Simulation summary

HSE06 + spin-orbit coupling gives holes in barium magnesium tetrafluoride (Cmcm, #63) (remark: The holes are so heavy that they may hop rather than move in bands, which the calculation assumes) a maximum S²σ/τ at room temperature of 15 ×10¹⁰ W/(m K² s), a maximum S²σ/τ at 600 K of 19 ×10¹⁰ W/(m K² s) and a maximum S²σ/τ at 900 K of 21 ×10¹⁰ W/(m K² s).
HSE06 + spin-orbit coupling predicts that electrons in vacancy-ordered double perovskite rubidium hexabromotellurate(IV) has a maximum S²σ/τ at room temperature of 10 ×10¹⁰ W/(m K² s), a maximum S²σ/τ at 600 K of 26 ×10¹⁰ W/(m K² s) and a maximum S²σ/τ at 900 K of 37 ×10¹⁰ W/(m K² s).